{"formula": "Li2SrSnS4", "sg": "I-42m", "xc": "r2SCAN", "remark": "without LO-TO splitting", "maximum zone-center phonon frequency (no LO-TO splitting) [cm^-1]": 365}
{"formula": "Mo6HoSe6S2", "sg": "R-3", "xc": "r²SCAN+rVV10", "ρ_calc [g cm⁻³]": 7.23, "signed distance to the hull of all other phases (positive above) [meV per atom]": -7, "electronic density of states at the Fermi level N(EF) [per eV per atom]": 0.43}
{"formula": "TiWRuAl", "sg": "F-43m", "xc": "optB88-vdW", "cell volume per atom [Å^3/atom]": 15}
{"formula": "Sr2TcO4 (strontium technetium oxide)", "sg": "I4/mmm", "xc": "r²SCAN linear response, Monte Carlo", "antiferromagnetic ordering temperature T_N from linear-response exchange parameters [K]": 463}
{"formula": "cubic BAs", "sg": "F-43m", "case": "+2.4% uniaxial strain along [001], other dimensions held", "xc": "LDA", "elastic strain energy [meV per atom]": 6.702, "stress along the uniaxial loading direction (positive for tension) [GPa]": 6.695}
{"formula": "Cs3FeO3", "sg": "C2/m", "xc": "r²SCAN+rVV10", "calculated E_gap [eV]": 2.2}
{"formula": "ScB3C3", "sg": "P6_322", "xc": "r²SCAN+rVV10", "E_form [eV per atom]": -0.3}
{"formula": "CoNiAs2", "sg": "P-3m1", "xc": "r2SCAN", "bulk modulus B0 [GPa]": 162}
{"formula": "Fe2IrH (iron iridium hydride)", "sg": "P-3m1", "xc": "r2SCAN", "ferromagnetic stabilization energy relative to the lowest competing magnetic order [meV per magnetic atom]": -59}
{"formula": "Tl2PdSe2 (thallium palladium selenide)", "sg": "Pbam", "xc": "r²SCAN+rVV10", "ρ_calc [g cm⁻³]": 8.82, "signed distance to the hull of all other phases (positive above) [meV per atom]": -4, "E_coh per atom [eV per atom]": 3.34}
{"formula": "Rb2Ge2Se5", "sg": "Cmcm", "xc": "r²SCAN+rVV10", "cell volume per atom [Å^3/atom]": 34}
{"formula": "Ni2La3B2N3", "sg": "I4/mmm", "xc": "PBE", "bulk modulus B0 [GPa]": 143}